face-centered cubic Ir
functional: r2SCAN+rVV10
unit cell volume (4 atoms): 56.32 Å³

TaMoCN (Pmm2)
functional: PBEsol
unit-cell volume: 42.05 Å³
number of formula units Z: 1

TiOs2 (P63/mmc)
functional: PET-MAD-S 1.6 (machine-learned potential)
unit cell volume (12 atoms): 187.7 Å³

ordered In₀.₇₅Ga₀.₂₅Sb (P-43m)
functional: r2SCAN
cell volume: 268.8 Å³
number of atoms in the cell: 8
volume per atom: 33.60 Å³

YNi₄P₂ (R-3m)
functional: r2SCAN
cell volume (hexagonal axes): 276.6 Å³
number of atoms in the cell: 21

YTh2C6 (C2/c)
functional: r2SCAN
volume of the conventional unit cell (36 atoms): 547.6 Å³

In₅AlP₄Sb₂ (P3m1)
functional: SevenNet-l3i5 (machine-learned potential)
cell volume: 342.5 Å³
number of formula units Z: 1
volume per atom: 28.54 Å³

HfPbSe3Te (P3m1)
functional: vdW-DF3-opt1
conventional cell volume: 162.7 Å³
number of atoms in the cell: 6

NaLiTe (P6₃/mmc)
functional: r2SCAN+rVV10
cell volume V (Z = 2): 145.8 Å³
volume per atom: 24.30 Å³

K₂SnI₆ (P2₁/c)
functional: r2SCAN
cell volume V (18 atoms): 767.6 Å³

calcio-olivine (Ca₂SiO₄)
functional: r2SCAN
volume of the unit cell: 383.9 Å³
number of atoms in the cell: 28
volume per atom: 13.71 Å³

Zr₃PbO₈ (C222)
functional: PBEsol
unit cell volume: 352.7 Å³
number of formula units Z: 2

Dy₂GdTl₅ (Cmcm)
functional: PBE+U
unit cell volume (32 atoms): 878.7 Å³

CrMoB₈ (C2/m)
functional: PBEsol
cell volume V (20 atoms): 157.0 Å³
volume per atom: 7.851 Å³

Ga₂AlP₃ (P3m1)
functional: PBE
unit cell volume (6 atoms): 127.1 Å³

CdTe (P4₂/mnm)
functional: r2SCAN
volume of the unit cell: 297.0 Å³
number of atoms in the cell: 8

SnWSe₅ (I4mm)
functional: PBEsol
conventional cell volume: 630.4 Å³
number of formula units Z: 2

PbAs₂O₆ (P-31m)
functional: PBEsol
unit cell volume (Z = 1): 115.1 Å³

Mn2CuGe (P4/nmm)
functional: r2SCAN+rVV10
unit-cell volume: 103.9 Å³
number of formula units Z: 2
volume per atom: 12.99 Å³

LuScSi₂O₇ (C2)
functional: r2SCAN
cell volume (22 atoms): 263.3 Å³

CaEuO2 (R-3m)
functional: r2SCAN
unit cell volume (hexagonal axes, Z = 3): 179.9 Å³

Ti₃Zr₂C₂N₃ (C2/m)
functional: PBEsol
unit cell volume: 213.2 Å³
number of atoms in the cell: 20

HfSeH₂ (R-3m)
functional: HSE06+D3
volume of the unit cell (hexagonal axes, 24 atoms): 303.1 Å³

IrRh (Pmmm)
functional: PET-OMAD-S (machine-learned potential)
volume of the conventional unit cell: 82.62 Å³
number of atoms in the cell: 6
volume per atom: 13.77 Å³

Zr₃AlC₂ (P-3m1)
functional: r2SCAN+rVV10
unit cell volume (Z = 1): 95.10 Å³

rhombohedral PbZrO₃ (R3m)
functional: LDA
unit cell volume (hexagonal axes, 15 atoms): 212.5 Å³

NbWS2Se2 (Cm)
functional: optB88-vdW
unit cell volume (Z = 2): 245.4 Å³
volume per atom: 20.45 Å³

HfSn3S8 (R-3m)
functional: PET-OMat-S+D3(BJ) (machine-learned potential)
volume of the unit cell (hexagonal axes): 823.5 Å³
number of formula units Z: 3

Ta3NbC4 (P-6m2)
functional: r2SCAN
conventional cell volume: 104.9 Å³
number of atoms in the cell: 8

B2 YZn
functional: CHGNet 0.3.0 (machine-learned potential)
volume of the unit cell: 46.17 Å³
number of formula units Z: 1

MgZn₃Sn₂Si₂N₈ (C2)
functional: PET-MAD-S 1.6 (machine-learned potential)
unit-cell volume (32 atoms): 380.0 Å³

ordered Sn₀.₆Si₀.₄ (R3m)
functional: PBE
unit cell volume (hexagonal axes): 900.1 Å³
number of atoms in the cell: 30
volume per atom: 30.00 Å³